Calculated properties

According to DFT (r2SCAN), TaFe (Pm-3m, #221) has an average atomic basin volume of tantalum from Bader analysis of 14.7 Å3 and an average atomic basin volume of iron from Bader analysis of 14.1 Å3.

According to r2SCAN+rVV10, Rb3Cd2Cl4F3 (Imm2, #44) has a main component V_zz of the EFG tensor at Cd of 4.28 ×10²¹ V/m² and an EFG asymmetry (Cd) of 0.58.

At the DFT (r2SCAN) level, Ba4SrTa3O12 (Im-3m, #229) shows an EFG asymmetry (Ta) of 0.00, a magnitude of e²qQ/h at the Ta site of 5459 MHz and a frequency of the uppermost Ta NQR line of 1170 MHz.

According to hybrid DFT (HSE06), NaTl2TmF6 (C2/m, #12) (remark: 4f levels left out) has a computed band gap of 5.56 eV.

At the DFT (r2SCAN) level, ScZr4Zn5 (P4/mmm, #123) shows an average atomic basin volume of scandium from Bader analysis of 12.1 Å3, an average atomic basin volume of zirconium from Bader analysis of 17.0 Å3 and an average atomic basin volume of zinc from Bader analysis of 20.7 Å3.

According to r2SCAN + spin-orbit coupling, hole carriers in KLaS2 (R-3m, #166) has a thermoelectric power (TEP) at 300 K with doping of 1e+18 per cubic centimetre of 601 μV K⁻¹, a thermoelectric power (TEP) at 300 K with doping of 1e+19 per cubic centimetre of 407 μV K⁻¹, a thermoelectric power (TEP) at 300 K with doping of 1e+20 per cubic centimetre of 243 μV K⁻¹ and a thermoelectric power (TEP) at 300 K with doping of 1e+21 per cubic centimetre of 156 μV K⁻¹.

According to DFT (r2SCAN), LaCu2Al2 (I4/mmm) has a NN Cu–Al separation of 2.47 angstrom and a NN La–Cu separation of 3.29 angstrom.

At the hybrid DFT (HSE06) level, Zr incorporated on the Ga sublattice next to Be incorporated on the Ga sublattice in monoclinic Ga2O3 shows an association energy for Be_Ga⁰ + Zr_Ga⁺¹ -> (Be_Ga-Zr_Ga)⁺¹ (isolated defects minus complex) of 0.10 eV and an association energy for Be_Ga⁻¹ + Zr_Ga⁺¹ -> (Be_Ga-Zr_Ga)⁰ (isolated defects minus complex) of 0.62 eV.

According to DFT (r2SCAN), MgGaF5 (C2221, #20) (remark: signs depend on the cell's orientation) has an electronic contribution to the electro-optic coefficient r52 of 0.02 pm/V, an electronic contribution to the electro-optic coefficient r63 of 0.02 pm/V and an electronic contribution to the electro-optic coefficient r41 of 0.02 pm/V.

According to r2SCAN+rVV10, CaAl4Se7 (Pmn21, #31) has a bulk modulus K of 23 GPa.

According to WC, TaPd (P4/nmm, #129) has a computed band gap of 0.00 eV.

At the r2SCAN+rVV10 level, a Li(100)/TiO2(100) (P42/mnm) junction shows a closest atomic contact across the interface of 1.81 angstrom and an interface dipole (ID) of -2.37 eV.